Computed values

[r2SCAN+rVV10] TlHgSi7As (R3m): unit cell volume (hexagonal axes, Z = 12) = 2806 Å³
[mBEEF] CoIrGe2Si2 (C2/m): unit cell volume (12 atoms) = 175.1 Å³
[PBEsol] ordered Sc0.6Al0.4N (Immm): unit cell volume = 201.2 Å³, number of atoms in the cell = 20
[vdW-DF2] Li4Zn4AsP3 (Cm): unit cell volume = 418.8 Å³, number of atoms in the cell = 24